Calculated properties

- Mo3VTe5S3 [Pm]: r²SCAN+D3(BJ) unit cell volume 268.9 Å³, number of formula units Z 1
- InAu6Ag [P-6m2]: DFT-PBEsol unit cell volume 138.8 Å³, number of formula units Z 1, volume per atom 17.35 Å³
- lead zirconate titanate 50/50 (Pb2ZrTiO6) [P4/mmm]: rSCAN unit cell volume 132.2 Å³, number of atoms in the cell 10
- zinc-blende aluminium nitride: DFT-PBE unit cell volume (8 atoms) 85.17 Å³
- Pb8In15AlO40 [Cm]: DFT-r2SCAN unit cell volume 1891 Å³, number of atoms in the cell 128
- InGa6P7 [I-4m2]: GFN1-xTB (tight binding) unit cell volume (28 atoms) 639.1 Å³
- Ga24Th10Cs5 [Pmm2]: r²SCAN+rVV10 unit cell volume (39 atoms) 1145 Å³
- dimagnesium silicate (Mg2SiO4) [P-3m1]: PET-OMAD-S (machine-learned potential) unit cell volume (14 atoms) 146.8 Å³
- Li4CaP2 [R-3m]: DFT-r2SCAN unit cell volume (hexagonal axes) 348.0 Å³, number of formula units Z 3
- LiScHfCoCu2Al3 [Pm]: BEEF-vdW unit cell volume 139.9 Å³, number of atoms in the cell 9
- InGa6Sb7 [Imm2]: r²SCAN+D3(BJ) unit cell volume (Z = 2) 818.7 Å³
- Cd2PbSe3 [Imm2]: SCAN unit cell volume 382.1 Å³, number of formula units Z 2